Computed values

* tetragonal MnGeO4 (I41md, no. 109): r²SCAN+U (on a learned potential's structures, which DFT didn't relax again where its forces were small, with any size correction from that potential's own relaxations) lowest energy barrier for long-range migration of interstitial Cu 0.287 eV